DFT results

formula	symmetry	method	result
TaNb2N3	R32	TM	cell volume V (hexagonal axes) 194.5 Å³; number of atoms in the cell 18
InGa4N5	Imm2	PBEsol	cell volume V 242.2 Å³; number of formula units Z 2
ScTa3Nb4 intermetallic	P4/mmm	PBEsol	volume of the conventional unit cell (8 atoms) 144.0 Å³
CdPb4Se3Te2	R-3m	PBE0	volume of the unit cell (hexagonal axes, 30 atoms) 898.4 Å³
La2Cu7Zn2Al intermetallic	P2/m	r2SCAN	unit cell volume (Z = 1) 195.8 Å³
ordered GaSb0.8As0.2	R3m	PBEsol	cell volume V (hexagonal axes) 822.5 Å³; number of atoms in the cell 30; volume per atom 27.42 Å³
GaCuS2 (gallium copper sulfide)	P3m1	WC	unit-cell volume (4 atoms) 67.67 Å³; volume per atom 16.92 Å³
AsMn2Na2Sb	P4mm	r2SCAN	unit cell volume 135.4 Å³; number of atoms in the cell 6